Simulation summary

Task: estimate the DFT-r2SCAN result for Tl2SrCr2O8 (R-3m).
Answer: O 2p orbital occupancy per atom 4.7 and occupied O 2p band center relative to the valence band maximum -2.29 eV

Q: What does DFT-HSE06 give for InAl7As7P (Cm) (external pressure of 4 GPa)?
A: The calculated lowest direct bandgap is 2.029 eV.